Computed values

FeGeS in P21/c by r2SCAN + spin-orbit coupling (remark: The undoped crystal's own electrons and holes change the coefficient by 10 μV/K or more up to 10¹⁹ per cm³ at 600 K and up to 10²⁰ at 900 K, and the second set's often at heavier doping and lower temperature too. Those values, of which some even have their sign reversed, hang on the gap, and on giving electrons and holes the same relaxation time. r2SCAN usually makes a gap too narrow) => Seebeck coefficient S of the undoped material at 300 K -320 μV/K, Seebeck coefficient S of the undoped material at 600 K -208 μV/K, Seebeck coefficient S of the undoped material at 900 K -152 μV/K